Computed values

According to r2SCAN, the (102) face of NbVO5 [P4/nmm] (top layer O (out of VO3), then O, half a plane of O, Nb, VO3, O, VO2 (out of VO3) and Nb) has a displacement of surface oxygen atoms away from the middle of the slab of 0.05 Å.

At the r2SCAN level, the (100) face of Au2S [Pn-3m] (top layer half a plane of Au, then S) shows a displacement of surface gold atoms away from the middle of the slab of -1.71 Å.